Calculated properties

When Ta4W5Mo in P4/mmm is calculated with r2SCAN, the D(E) averaged from about 0.2 eV below to about 0.2 eV above EF is 0.533 states/eV per atom.